DFT results

Crystal  Space group  Functional  Result  experiment
MoNb2O6  P4_2/mnm, no. 136  r2SCAN meta-GGA  volume 12 Å³/atom  -
C5H14Cl4N3Sb  P-1, no. 2  r²SCAN+rVV10  C24 0.1 GPa; C25 2.7 GPa; C26 -2.0 GPa; C34 1.1 GPa; C35 -3.3 GPa; C36 0.7 GPa  -
Mn2PbF8  I-42m, no. 121  r²SCAN+U  hole eff. mass (ab plane) 4.1 m₀; mh* (∥ c) 27 m₀  -
BiGdCa2O6  R3, no. 146  r2SCAN meta-GGA  effective density of states at the valence band edge at room temperature 5.1e+20 cm⁻³; splitting between the top valence band and the next same-spin band 0.02 eV; energy spacing ΔE between the α- and β-spin valence-band tops 0.22 eV  -
Sn2Se3 (tin sesquiselenide)  Pnma, no. 62  r²SCAN+rVV10  electron effective mass along c 0.55 m₀; conduction-band effective mass along a 0.59 m₀; electron m* (∥ b) 0.68 m₀  -
orthorhombic stannous tungstate  -  HSE06 hybrid DFT  computed min. direct gap 1.95 eV  SnWO4 (β, P213): optical gap 2.91 eV (powder, microcubes)
C5H8Cl8N6O4P6  P-1, no. 2  r²SCAN+rVV10  carbon 2p occupation number per atom 2.7; occupied C 2p band center relative to the valence band maximum -4.99 eV; hydrogen 1s occupation number per atom 0.7; occupied H 1s band center relative to the valence band maximum -4.80 eV; phosphorus 3p occupation number per atom 1.4; occupied P 3p band center relative to the valence band maximum -5.83 eV  -
SnPd4CaP2  P4/mmm, no. 123  r2SCAN meta-GGA  density of states at the Fermi level 0.38 per eV per atom  -